Calculations on cubic perovskite CsCaCl3 (space group Pm-3m) with BEEF-vdW yield a ΔH<sub>f</sub> of -2.50 eV per atom.
With r2SCAN shifted to the HSE06 gap, we obtain for RbSrZnF<sub>6</sub> (space group Imma) a RI (long-wavelength limit) of 1.70, an ε<sub>∞</sub> of 2.88, a real part of the complex refractive index at 589 nm of 1.99, a long-wavelength birefringence of 0.409, a birefringence at 589 nm of 0.764 and a photon energy at which the direct absorption coefficient reaches 1 μm⁻¹ of 1.98 eV.
Calculations on Ba2Sr3(BO3)3Cl (space group C2221) with r2SCAN meta-GGA yield a mass density of 4.39 g/cm³, a signed distance to the hull of all other phases (positive above) of 16 meV per atom and a cohesive energy per atom of 6.11 eV per atom.
Calculations on Tb<sub>2</sub>CuAl (space group P4/mmm) with r2SCAN meta-GGA (remark: 4f moments left out) yield a magnetic moment of 0.00 Bohr magnetons per atom.
With r2SCAN meta-GGA, we obtain for YGaO<sub>3</sub> (space group R-3c) a density-of-states mass of conduction electrons of 0.55 mₑ, a N<sub>c</sub> at room temperature of 1e+19 per cm³, an energy distance from the lowest conduction band to the next of 0.48 eV, a hole mass of 2.2 mₑ, a hole density-of-states effective mass of 6.8 mₑ and a VB effective density of states at room temperature of 4.4e+20 per cm³.
Calculations on Y3Au3Ga8 (space group C2/m) with r2SCAN meta-GGA yield a reflectance at a wavelength of 450 nm of 58 %, a reflectance at a wavelength of 550 nm of 60 %, a reflectance at a wavelength of 633 nm of 59 % and a reflectance at a wavelength of 650 nm of 60 %.
With HSE06 hybrid DFT, we obtain for substitutional Mo on the Ti site (site 1 of 2) in Ti<sub>3</sub>C<sub>2</sub>O (space group C2/m) (substitution level 1/18) an electronic DOS in a window of about ±0.4 eV centered on the Fermi energy of 0.237 states/eV per atom.
With HSE06+SOC, we obtain for In0.625Al0.375P/GaP0.6875Sb0.3125 on GaAs(001) a valence band step from GaP<sub>0.6875</sub>Sb<sub>0.3125</sub> to In<sub>0.625</sub>Al<sub>0.375</sub>P of -0.768 eV, a calculated band gap E<sub>g</sub> of In<sub>0.625</sub>Al<sub>0.375</sub>P of 2.185 eV and a calculated band gap E<sub>g</sub> of GaP<sub>0.6875</sub>Sb<sub>0.3125</sub> of 1.456 eV.
Calculations on KYCl<sub>2</sub>Br<sub>2</sub> (space group R3m) with r2SCAN meta-GGA yield a volume of 30.5 Å³/atom.
Calculations on NaCdAsO4 (space group I-4) with DFT-LDA yield a ΔH<sub>f</sub> of -1.46 eV per atom.
Calculations on MgBeSe<sub>2</sub> (space group P-4m2) with GGA-PBEsol yield an elastic-constant Debye temperature T<sub>D</sub> of 312.8 K.
Calculations on Ba<sub>6</sub>BiSb<sub>2</sub>P (space group P2<sub>1</sub>/c) with r2SCAN+rVV10 yield a volume of 45.4 Å³/atom.
With r2SCAN meta-GGA, we obtain for FeRh2Se4 (space group C2/m) a stiffness coefficient c<sub>11</sub> of 107 GPa, a stiffness coefficient c<sub>12</sub> of 48.9 GPa, a stiffness coefficient c<sub>13</sub> of 50.8 GPa, a stiffness coefficient c<sub>22</sub> of 157 GPa, a stiffness coefficient c<sub>23</sub> of 77.6 GPa and a stiffness coefficient c<sub>33</sub> of 129 GPa.
Calculations on Ca2ZnAsP (space group Cmc21) with r2SCAN meta-GGA yield a highest LO frequency of the IR-active modes of 314 cm^-1.
With full matrix elements in PBEsol, on HSE06's bands, we obtain for MgS (space group F-43m) (carriers: both) a μ<sub>n</sub> computed using full matrix elements of 230 cm²/Vs and a μ<sub>p</sub> (full-matrix-element calculation) of 8 cm²/Vs.
Calculations on C<sub>18</sub>H<sub>26</sub>N<sub>2</sub>O<sub>10</sub>P<sub>2</sub> (space group P-1) with r2SCAN+rVV10 yield an effective mass of holes at 2° to the b-axis of 3.1 mₑ and a hole effective mass along a direction 19° from [10−1] of 38 mₑ.